BGa2P3 (Cc, #9) by LDA -> cell volume (24 atoms) 392.9 Å³
Au12CuZn3 (Im-3m, #229) by GGA-PBEsol -> volume of the conventional unit cell 515.2 Å³, number of atoms in the cell 32